At the r2SCAN level, CuTi2O10P2 [P21/c] shows a Nv at 300 K of 3e+20 per cm³, a valence-band separation Ev1 − Ev2 within the VBM spin channel of 0.00 eV and an energy separation between the spin-up and spin-down valence-band maxima of 0.32 eV.